When BiMgSbO6 (space group P42nm) (carriers: electrons) is calculated with a thermal average over PBEsol's bands (fitted to HSE06's), the electron conductivity effective mass (HSE06) is 0.284 mₑ.